Calculated properties

Q: What does DFT-PBEsol give for Cd2ZnSe3 (P31m)?
A: The cell volume (Z = 2) is 312.8 Å³ and the volume per atom is 26.07 Å³.